DFT results

Task: estimate the r2SCAN+rVV10 result for C20H39N5O7 in P1.
Answer: volume per atom 8.0 A^3/atom

Q: What does r2SCAN meta-GGA give for monoclinic Bi2Sr2O5 in #14?
A: The maximum phonon wavenumber is 640 cm-1, the highest longitudinal-optic mode frequency at the Brillouin zone centre is 640 cm-1, the mean phonon frequency is 243 cm-1, the Debye characteristic temperature from the first moment of the phonon spectrum is 466 K, the largest phonon DOS gap is 30 cm-1 and the zero-point vibrational energy is 45.1 meV per atom.